Task: estimate the r²SCAN result for Y8CoIn3 (space group P63mc, no. 186).
Answer: states at the Fermi level per eV per atom of its element (Y 4d) 0.11, states at the Fermi level per eV per atom of its element (Co 3d) 0.056, states at the Fermi level per eV per atom of its element (In 5s) 0.004 and states at the Fermi level per eV per atom of its element (In 5p) 0.054

Task: estimate the r2SCAN+U result for CoRhAsO6 (space group P-31c, no. 163).
Answer: states at the Fermi level per eV per atom of its element (Co 3d) 0.030, states at the Fermi level per eV per atom of its element (Rh 4d) 0.16, states at the Fermi level per eV per atom of its element (As 4s) 0.004, states at the Fermi level per eV per atom of its element (As 4p) 0.002 and states at the Fermi level per eV per atom of its element (O 2p) 0.033

Task: estimate the r²SCAN result for Mn4CoRu3 (space group P4/mmm, no. 123).
Answer: states at the Fermi level per eV per atom of its element (Mn 3d) 0.35, states at the Fermi level per eV per atom of its element (Co 3d) 0.33 and states at the Fermi level per eV per atom of its element (Ru 4d) 0.80

Q: What does r²SCAN give for Y2Sc6Zr (space group P-62m, no. 189)?
A: The states at the Fermi level per eV per atom of its element (Y 4d) is 1.18, the states at the Fermi level per eV per atom of its element (Sc 3d) is 1.00 and the states at the Fermi level per eV per atom of its element (Zr 4d) is 0.93.

Q: What does r²SCAN give for Ca8Au2Sn (space group C2/m, no. 12)?
A: The states at the Fermi level per eV per atom of its element (Ca 3d) is 0.43, the states at the Fermi level per eV per atom of its element (Au 5d) is 0.026, the states at the Fermi level per eV per atom of its element (Sn 5s) is 0.008 and the states at the Fermi level per eV per atom of its element (Sn 5p) is 0.28.

Task: estimate the r²SCAN result for Ag5Au5Zn2 (space group C2/m, no. 12).
Answer: states at the Fermi level per eV per atom of its element (Ag 4d) 0.043, states at the Fermi level per eV per atom of its element (Au 5d) 0.070 and states at the Fermi level per eV per atom of its element (Zn 3d) 0.005

Task: estimate the r²SCAN result for LaY2MgCo (space group P4/mmm).
Answer: states at the Fermi level per eV per atom of its element (La 5d) 1.59, states at the Fermi level per eV per atom of its element (La 4f) 0.19, states at the Fermi level per eV per atom of its element (Y 4d) 1.44 and states at the Fermi level per eV per atom of its element (Co 3d) 0.41

Task: estimate the r²SCAN result for Al (space group Fm-3m).
Answer: states at the Fermi level per eV per atom of its element (Al 3p) 0.23

Task: estimate the r²SCAN result for Ni5CuZn6 (space group Cmmm, no. 65).
Answer: states at the Fermi level per eV per atom of its element (Ni 3d) 0.65, states at the Fermi level per eV per atom of its element (Cu 3d) 0.098 and states at the Fermi level per eV per atom of its element (Zn 3d) 0.011

Q: What does r²SCAN give for VPd15In4 (space group P4/mmm, no. 123)?
A: The states at the Fermi level per eV per atom of its element (V 3d) is 1.29, the states at the Fermi level per eV per atom of its element (Pd 4d) is 0.58, the states at the Fermi level per eV per atom of its element (In 5s) is 0.15 and the states at the Fermi level per eV per atom of its element (In 5p) is 0.16.

Task: estimate the r2SCAN+rVV10 result for Sc5SnTe5 (space group C2/m, no. 12).
Answer: states at the Fermi level per eV per atom of its element (Sc 3d) 0.49, states at the Fermi level per eV per atom of its element (Sn 5s) 0.001, states at the Fermi level per eV per atom of its element (Sn 5p) 0.083, states at the Fermi level per eV per atom of its element (Te 5s) 0.001 and states at the Fermi level per eV per atom of its element (Te 5p) 0.040

Task: estimate the r²SCAN result for Au2ZnAl6 (space group Immm, no. 71).
Answer: states at the Fermi level per eV per atom of its element (Au 5d) 0.039, states at the Fermi level per eV per atom of its element (Zn 3d) 0.010 and states at the Fermi level per eV per atom of its element (Al 3p) 0.27